First-principles data

Formula	Symmetry	Theory	Result
CaIrZnIn	Cmc21	r²SCAN	reflectance (450 nm) 51 %; reflectance (550 nm) 58 %; reflectance (633 nm) 61 %; reflectance (650 nm) 61 %
SrSn8	I4/mmm, no. 139	r²SCAN	unscreened plasma energy of free electrons 5.57 eV; least unscreened plasma energy over polarisations 5.03 eV; lowest plasmon 12.86 eV; plasmonic quality −ε1/ε2 at 633 nm 0.64; sunlight absorbed by an opaque piece 22 %; daylight through a 10 nm film 10 %